Calculated properties

AuTl2Sn3 (space group P-3m1) was studied in r2SCAN meta-GGA, where its unit-cell volume (6 atoms) equals 169.3 Å³ and its volume per atom equals 28.21 Å³.
WTa$_{4}$S$_{8}$ (space group P-3m1) was studied in PBE+D3(BJ), where its unit-cell volume equals 223.2 Å³, its number of atoms in the cell equals 13 and its volume per atom equals 17.17 Å³.
NiZrSi$_{2}$ (space group P4mm) was studied in DFT-LDA, where its unit-cell volume equals 57.45 Å³ and its number of atoms in the cell equals 4.
HfMoO4 (space group Pc) was studied in r2SCAN+U, where its unit-cell volume (Z = 12) equals 761.0 Å³ and its volume per atom equals 10.57 Å³.